First-principles data

Compound  Space group  Functional  Remark  Result
SnPdTa₆  P3  DFT (PBEsol)  -  cell volume (24 atoms) 421.3 Å³; volume per atom 17.55 Å³
In₃CuSc₃Si₂  P6̄2m  DFT (r2SCAN)  -  cell volume 172.4 Å³; number of atoms in the cell 9
IrCe₆Br₁₀  P1̄  r2SCAN+U  -  cell volume (17 atoms) 613.9 Å³
Mo₃WTa₄  Pmmm  DFT (r2SCAN)  -  cell volume 133.4 Å³; number of formula units Z 1; volume per atom 16.67 Å³
InScN₂  P3m1  revTPSS  -  cell volume 60.73 Å³; number of formula units Z 1
HfIn₂CdO₆  P6̄m2  r2SCAN+rVV10  -  cell volume (10 atoms) 136.5 Å³
Al₃Y₉SO₂  P3̄m1  DFT (r2SCAN)  -  cell volume (15 atoms) 342.4 Å³
AlYGd  Pnma  DFT (r2SCAN)  -  cell volume 323.5 Å³; number of formula units Z 4
Rb3Ta3O6(BO3)2  P-62m  DFT (r2SCAN)  -  cell volume 267.6 Å³; number of atoms in the cell 20
AuCuO₂  R3̄m  DFT (PBEsol)  -  cell volume (hexagonal axes) 168.1 Å³; number of formula units Z 3
Al₃InAs₃P  P3m1  BEEF-vdW  -  cell volume 195.1 Å³; number of formula units Z 1
RbSbBr₆  C2/c  r2SCAN+rVV10  -  cell volume (32 atoms) 1031 Å³
Al₅RuTi₄  P4/mmm  DFT (r2SCAN)  -  cell volume 156.5 Å³; number of atoms in the cell 10
In₄K₄As₃P  P1  PET-MAD-S 1.6+D3(BJ) (machine-learned potential)  -  cell volume 358.8 Å³; number of formula units Z 1
Ir₅VNb₄  P4/mmm  DFT (PBEsol)  -  cell volume 151.3 Å³; number of formula units Z 1
α-ErLiO₂  -  DFT (r2SCAN)  -  cell volume (Z = 4) 196.0 Å³
InAu  P4/mmm  PET-OMat-S (machine-learned potential)  -  cell volume 42.87 Å³; number of formula units Z 1
KSc(SO4)2  C2/m  DFT (r2SCAN)  -  cell volume (Z = 2) 355.2 Å³; volume per atom 14.80 Å³
MnNa₂Cl₅  Cmcm  r2SCAN+U+rVV10  -  cell volume (32 atoms) 818.2 Å³; volume per atom 25.57 Å³
PtRh  P4/mmm  OFR2  -  cell volume (Z = 1) 28.65 Å³
Ni₂WHf  Pmmm  SevenNet-l3i5 (machine-learned potential)  doubtful: it relaxed to a cell whose proportions differ from the given one's by over 8%  cell volume 59.30 Å³; number of formula units Z 1; volume per atom 14.83 Å³
ZnIr₂Zr  P4/mmm  BEEF-vdW  -  cell volume (4 atoms) 63.96 Å³
AlB7N6P2  Pm  PBE+D3(BJ)  -  cell volume (Z = 1) 187.8 Å³
Ir₃Ru  Pm3̄m  vdW-DF  -  cell volume 59.33 Å³; number of formula units Z 1; volume per atom 14.83 Å³